Calculated properties

We ran DFT (r2SCAN) on La12Ni2Ir5 [C2/m] and found that its N(EF) is 0.79 per eV per atom.
We ran DFT (r2SCAN) on YPt4 [Imma] and found that its N(EF) is 0.64 per eV per atom.
When Zr₆RhGe₂ [P6̄2m] is calculated with DFT (r2SCAN), the N(EF) is 1.17 per eV per atom.
We ran DFT (r2SCAN) on BaPtInSn2 [Imm2] and found that its N(EF) is 0.41 per eV per atom.
We ran DFT (r2SCAN) on BaIrAuGa₂ [P4/mmm] and found that its N(EF) is 0.30 per eV per atom.
We ran DFT (r2SCAN) on Nb₉Te₂S₃ [P2₁/m] and found that its N(EF) is 0.49 per eV per atom.
When Sc5Si2As [I4/mcm] is calculated with DFT (r2SCAN), the N(EF) is 0.76 per eV per atom.
When Ra₂CeIrO₆ [Fm3̄m] is calculated with DFT (r2SCAN), the N(EF) is 0.41 per eV per atom.
We ran DFT (r2SCAN) on Ba₄Pd₃ [R3̄m] and found that its N(EF) is 0.41 per eV per atom.
When Hf₄VSn₃ [I4/mcm] is calculated with DFT (r2SCAN), the N(EF) is 0.52 per eV per atom.
When ZrVIr [Amm2] is calculated with DFT (r2SCAN), the N(EF) is 0.59 per eV per atom.
When ordered Zr₀.₅Ti₀.₅Ga₃ [P4/mmm] is calculated with DFT (r2SCAN), the N(EF) is 0.47 per eV per atom.